Computed values

Crystal & Symmetry & System & Method & Net moment [μB/atom] \\
\hline
monoclinic Rb$_{4}$U$_{3}$Si$_{4}$O$_{17}$ & C2/m & - & r2SCAN+U & 0.0 \\
tetragonal Pu$_{3}$Ga & P4mm & - & rev-vdW-DF2 & 0.0 \\
rhombohedral SrVF$_{6}$ & R-3m & antiferromagnetic order between adjacent (10-10) planes & DFT-HSE06 & 0.0 \\
monoclinic Ca$_{2}$Pt$_{2}$O$_{5}$ & P2$_{1}$/m & - & DFT-r2SCAN & 0.0 \\
aeschynite-type YCrWO$_{6}$ & - & - & DFT-r2SCAN & 0.0 \\
orthorhombic CaMoO$_{3}$ & - & - & DFT-r2SCAN & 0.0 \\
hexagonal YCo$_{5}$Si$_{3}$ & P6$_{3}$/m & - & DFT-r2SCAN & 0.2 \\
tetragonal Fe$_{3}$NiPd$_{12}$ & P4/mmm & - & DFT-r2SCAN & 1.0 \\
cubic Ti$_{2}$RhAl & F-43m & - & DFT-r2SCAN & 0.5 \\
cubic Ta$_{2}$Co$_{13}$Ni$_{8}$B$_{6}$ & Fm-3m & - & DFT-r2SCAN & 0.6 \\
cubic DyAuPb & F-43m & - & PBEsol+SOC & 1.6 \\
monoclinic BaSr$_{2}$RuO$_{6}$ & P2$_{1}$/c & - & DFT-r2SCAN & 0.2 \\
pseudobrookite iron(III) titanate & - & - & DFT-r2SCAN & 0.0 \\
monoclinic Fe$_{2}$AsTe$_{3}$ & Pm & - & DFT-r2SCAN & 0.2 \\
Cd2TiF6 & R-3 & - & r2SCAN+U & 0.0 \\
Yb2Si5N8 & Cc & - & DFT-r2SCAN & 0.0 \\